First-principles data

DFT-r2SCAN gives γ-triphosphorus pentanitride (temperature: 600 K) a cubic anharmonic force as a percentage of the harmonic force at classical thermal displacements of 13, a percent of heat-carrying phonon scattering due to four-phonon processes of 5 and a coherences' conductivity κC as a percentage of total lattice thermal conductivity of 2. DFT-r2SCAN gives KYSiS4 (space group P21) (at 600 K) a cubic anharmonic force as a percentage of the harmonic force at classical thermal displacements of 24, a percent of heat-carrying phonon scattering due to four-phonon processes of 18 and a coherences' conductivity κC as a percentage of total lattice thermal conductivity of 32. r2SCAN+rVV10 gives SeS (space group P1) (at 300 K) a cubic anharmonic force as a percentage of the harmonic force at classical thermal displacements of 19, a percent of heat-carrying phonon scattering due to four-phonon processes of 13 and a coherences' conductivity κC as a percentage of total lattice thermal conductivity of 13. DFT-r2SCAN gives Sr3Mo2N6 (space group Imm2) (at 600 K) a cubic anharmonic force as a percentage of the harmonic force at classical thermal displacements of 20, a percent of heat-carrying phonon scattering due to four-phonon processes of 9 and a coherences' conductivity κC as a percentage of total lattice thermal conductivity of 11. DFT-r2SCAN predicts that orthorhombic tungsten semicarbide (space group #60) (temperature: 600 K) has a cubic anharmonic force as a percentage of the harmonic force at classical thermal displacements of 19, a percent of heat-carrying phonon scattering due to four-phonon processes of 14 and a coherences' conductivity κC as a percentage of total lattice thermal conductivity of 1. r2SCAN+rVV10 gives PtAu2F8 (space group P-1) (at 300 K) a cubic anharmonic force as a percentage of the harmonic force at classical thermal displacements of 17, a percent of heat-carrying phonon scattering due to four-phonon processes of 21 and a coherences' conductivity κC as a percentage of total lattice thermal conductivity of 11. r2SCAN+U gives Bi2NiO6 (space group Pnnm) (at 600 K) a cubic anharmonic force as a percentage of the harmonic force at classical thermal displacements of 22, a percent of heat-carrying phonon scattering due to four-phonon processes of 8 and a coherences' conductivity κC as a percentage of total lattice thermal conductivity of 4. r2SCAN+rVV10 predicts that Ca2LaInSe4 (space group P2/m) (at 600 K) (remark: These force constants put the top of the spectrum at 230 cm⁻¹, where frozen waves give 243, so the fit is doubtful) has a cubic anharmonic force as a percentage of the harmonic force at classical thermal displacements of 30, a percent of heat-carrying phonon scattering due to four-phonon processes of 19 and a coherences' conductivity κC as a percentage of total lattice thermal conductivity of 20. r2SCAN+U predicts that tavorite LiFe(SO4)F (space group P-1) (at 300 K) has a cubic anharmonic force as a percentage of the harmonic force at classical thermal displacements of 15. DFT-r2SCAN predicts that monoclinic Sr₂VN₃ (space group #15) (temperature: 300 K) has a cubic anharmonic force as a percentage of the harmonic force at classical thermal displacements of 14, a percent of heat-carrying phonon scattering due to four-phonon processes of 20 and a coherences' conductivity κC as a percentage of total lattice thermal conductivity of 23. DFT-r2SCAN predicts that monoclinic BiInGa₂S₆ (space group #15) (temperature: 300 K) has a cubic anharmonic force as a percentage of the harmonic force at classical thermal displacements of 19, a percent of heat-carrying phonon scattering due to four-phonon processes of 18 and a coherences' conductivity κC as a percentage of total lattice thermal conductivity of 23. DFT-r2SCAN predicts that chalcopyrite GaAlAs₂ (temperature: 300 K) has a cubic anharmonic force as a percentage of the harmonic force at classical thermal displacements of 16, a percent of heat-carrying phonon scattering due to four-phonon processes of 9 and a coherences' conductivity κC as a percentage of total lattice thermal conductivity of 1.